orthorhombic La2OS2 (Pnma), at 600 K / r²SCAN / lattice component of thermal conductivity (κl) 1.6 W/m-K / isotopically pure lattice thermal conductivity 1.6 W/m-K / lattice thermal conductivity of a polycrystal with 100 nm grains 1.3 W/m-K / lattice component of thermal diffusivity 0.92 mm²/s / CV 1.73 MJ/(m³ K) / heat-capacity-weighted anharmonic phonon linewidth as a percentage of frequency 4.5